Simulation summary

- Al4 C6 Ti3 [#166]: HSEsol DOS near E_F (about ±0.4 eV) 0.118 states/eV per atom
- Al12 Cr1 [#204]: HSE12s DOS near E_F (about ±0.4 eV) 0.309 states/eV per atom
- Nb5 Se4 [#87], Co substitutional on Nb (12-fold site), site fraction 1/15: HSE06 DOS near E_F (about ±0.4 eV) 0.399 states/eV per atom, near-E_F spin polarization -1.68 %, total spin magnetic moment of the cell 1.026 Bohr magnetons, maximum local spin moment 1.852 Bohr magnetons
- In1 Nb15 [#221], applied [001]–[110] shear of +4.5%: PBEsol DOS near E_F (about ±0.4 eV) 1.080 states/eV per atom, elastic strain energy 3.173 meV atom⁻¹, shear stress σ_s 1.322 GPa
- CaRhSiN [P4/nmm], neutral Si vacancy, 32-atom cell: optB86b-vdW DOS near E_F (about ±0.4 eV) 0.237 states/eV per atom
- T′-La2CuO4, Au substitutional on Cu, site fraction 1/5: r2SCAN DOS near E_F (about ±0.4 eV) 0.108 states/eV per atom
- Nb1 Ru6 Ta2 Ti3 [#107], neutral Ta-on-Ti antisite (site 2 of 3), 24-atom simulation cell: r2SCAN DOS near E_F (about ±0.4 eV) 1.110 states/eV per atom
- Cu1 Rh1 V6 [#200], neutral interstitial C atom, 32-atom simulation cell: HSE06 DOS near E_F (about ±0.4 eV) 0.701 states/eV per atom
- Au1 Co1 La6 Rh2 [#146], neutral Rh vacancy defect (next to 1 Au and 6 La), 30-atom simulation cell: WC DOS near E_F (about ±0.4 eV) 0.919 states/eV per atom
- Al2 O1 Zr3 [#213]: HSE06 DOS near E_F (about ±0.4 eV) 0.330 states/eV per atom
- Ta2NbSb [P42/mmc], Ti substituting for Nb, 1 in 8: r2SCAN DOS near E_F (about ±0.4 eV) 0.621 states/eV per atom
- Pd1 Si1 W1 [#62], lattice fixed to that of TiPdSi: HSE03 DOS near E_F (about ±0.4 eV) 0.417 states/eV per atom